DFT results

Compound & Space group & System & Theory & Lowest optical phonon frequency at Γ (imaginary shown as negative) [1/cm] \\
\hline
monoclinic InAu$_2$Bi & Pm & pressure: 4 GPa & r2SCAN & 25.63 \\